LaAuAl4Ge2 (R-3m) by r2SCAN → cell volume (hexagonal axes, Z = 3) 499.7 Å³, volume per atom 20.82 Å³
AsGeMgSb (P1) by r2SCAN → cell volume (Z = 4) 449.2 Å³
CaO$_{6}$V$_{2}$ (C2/m) by r2SCANh → cell volume (Z = 2) 254.2 Å³
CoPdTi$_{2}$ (Cmmm) by HSE06 → cell volume (Z = 2) 111.7 Å³
HfO$_{4}$Si (P$\bar{6}$m2) by MACE-MPA-0 (machine-learned potential) → cell volume 280.7 Å³, number of formula units Z 2
Hf3TiO8 (I-42m) by MACE-MPA-0 (machine-learned potential) → cell volume 265.3 Å³, number of formula units Z 2, volume per atom 11.05 Å³
MnNb$_{2}$O$_{9}$Ra$_{3}$ (P$\bar{3}$m1) by r2SCAN+U → cell volume (15 atoms) 219.3 Å³
ZrRuFePb (F-43m) by optPBE-vdW → cell volume 271.8 Å³, number of formula units Z 4, volume per atom 16.99 Å³
As2OSe2 (C2/m) by MACE-MPA-0+D3(BJ) (machine-learned potential) → cell volume (Z = 4) 446.0 Å³, volume per atom 22.30 Å³
Ba$_{2}$CaLi$_{4}$P$_{4}$Sr (C2/m) by r2SCAN → cell volume 551.8 Å³, number of formula units Z 2
InAlF6 (R-3) by PBE → cell volume (hexagonal axes) 329.0 Å³, number of atoms in the cell 24, volume per atom 13.71 Å³
Co$_{4}$Ge$_{2}$HfSi$_{2}$Ta$_{2}$ (Immm) by PET-OMat-S (machine-learned potential) → cell volume (22 atoms) 302.0 Å³, volume per atom 13.73 Å³